Gd3Sn7 (Cmmm, No. 65) / DFT (r2SCAN) / net magnetic moment μ 0.0 μ_B/atom
interface between amorphous Ti0.6Ga0.4O1.1N0.47 and GaN / r2SCAN with hybrid band edges (remark: a learned potential made the glass) / valence band step from Ti0.6Ga0.4O1.1N0.47 to GaN -0.02 eV
C14H9ClN2O2 (P21, No. 4) / r2SCAN+rVV10 / band-gap shift per unit pressure -43.1 meV/GPa / calculated band gap volume deformation potential 0.49 eV / calculated V(∂E_g^dir/∂V) 0.41 eV / bulk modulus B 11.3 GPa
pyrochlore Bi2Pt2O7, Cl atom occupying an O lattice site (Cl(O)), Wyckoff site 48f, x = 0.42, y = 0.12, z = 0.12, chemical potentials fixed by the decomposition phases / r2SCAN with HSE06 band edges (remark: further charges may be stable) / ΔE_f(q = +1) with the Fermi energy at the VBM 1.91 eV / ΔE_f(q = 0) with the Fermi energy at the VBM 3.40 eV